Computed values

[r2SCAN] Tl2AgBrCl2 (I4/mmm): conventional cell volume (Z = 2) = 360.6 Å³
[r2SCAN] GeAs₂O₄ (P2₁/c): unit cell volume (Z = 4) = 448.8 Å³, volume per atom = 16.03 Å³
[EAM (force field)] Au₃Cu (Pmmn): unit-cell volume = 122.0 Å³, number of atoms in the cell = 8
[r2SCAN] Be₃As₂ (Ia3̄): volume of the unit cell = 1190 Å³, number of atoms in the cell = 80, volume per atom = 14.87 Å³
[r2SCAN+rVV10] Sr₄Sc₂O₆Te (I4/mmm): unit cell volume = 449.0 Å³, number of atoms in the cell = 26, volume per atom = 17.27 Å³
[r2SCAN+rVV10] Ag₃GaI₄ (P6₃mc): volume of the conventional unit cell (16 atoms) = 587.7 Å³, volume per atom = 36.73 Å³
[r2SCAN] Zr4CO3 (P2/m): cell volume = 98.70 Å³, number of atoms in the cell = 8
[HSEsol] LiLuPtGe (F4̄3m): volume of the conventional unit cell (16 atoms) = 257.9 Å³
[PBEsol] Ca₂ZnCdP₂ (P2/m): volume of the conventional unit cell (12 atoms) = 264.6 Å³
[PET-MAD-S 1.6 (machine-learned potential)] Ta₂MoSi₆ (C222): conventional cell volume (18 atoms) = 249.7 Å³
[HSE06] MgAgInSe₂S (P1): volume of the unit cell = 158.0 Å³, number of atoms in the cell = 6, volume per atom = 26.33 Å³
[SevenNet-0 (machine-learned potential)] CuAg2C3N3S3 (Cm): cell volume (24 atoms) = 512.0 Å³
[r2SCAN+rVV10] NbZn₂Ga (P4/mmm): cell volume = 59.24 Å³, number of formula units Z = 1
[r2SCAN+D3(BJ)] Bi₄TeSeS (P2₁/m): conventional cell volume (Z = 2) = 440.2 Å³, volume per atom = 31.44 Å³
[r2SCAN] CsNa₂AlO₃ (C2/m): unit-cell volume = 450.0 Å³, number of atoms in the cell = 28
[LDA] SnGeSTe (Cm): volume of the conventional unit cell = 198.6 Å³, number of atoms in the cell = 8
[r2SCAN] Zn₅Cr₂N₇ (Cc): unit cell volume (56 atoms) = 631.7 Å³
[HSE06] Mg4Zn2S4TeSe (Cm): unit cell volume (Z = 2) = 572.2 Å³
[PBE] Sc₄CdAs₄S (R3m): volume of the conventional unit cell (hexagonal axes, Z = 3) = 846.9 Å³
[HSE06] CaLu₂(NO₃)₈ (I4̄): unit-cell volume (70 atoms) = 1372 Å³
[PET-OMat-S (machine-learned potential)] ZnCr₂O₄ (I4₁/amd) (remark: doubtful): unit-cell volume = 305.1 Å³, number of formula units Z = 4
[PET-MAD-S 1.6 (machine-learned potential)] Ta3WHfC5 (Imm2): cell volume = 223.1 Å³, number of formula units Z = 2
[PBEsol] SnPb₅S₃TeSe₂ (Cm): unit cell volume (24 atoms) = 658.5 Å³
[r2SCAN+D3(BJ)] NaSnN (P63mc): cell volume (6 atoms) = 102.3 Å³, volume per atom = 17.05 Å³
[r2SCAN] Ta3C2P (P63/mmc): cell volume = 150.6 Å³, number of formula units Z = 2
[AM05] CsSbS2 (P21/c): unit cell volume = 531.0 Å³, number of atoms in the cell = 16
[WC] FeCoPtNi (Pmmm): volume of the unit cell (Z = 1) = 48.02 Å³
[MACE-MPA-0 (machine-learned potential)] NaLaHf₂O₆ (P4/mmm): unit cell volume (10 atoms) = 138.4 Å³
[r2SCAN] Hf₂AuC (P4/nmm): cell volume = 128.4 Å³, number of atoms in the cell = 8
[SevenNet-0+D3(BJ) (machine-learned potential)] laitakarite (Bi₄Se₃): volume of the conventional unit cell (hexagonal axes, 21 atoms) = 632.1 Å³
[AM05] AuAg₃ (I4/mmm): conventional cell volume = 133.4 Å³, number of atoms in the cell = 8
[BEEF-vdW] Sr2AlNbO6 (Fm-3m): volume of the unit cell = 487.1 Å³, number of formula units Z = 4, volume per atom = 12.18 Å³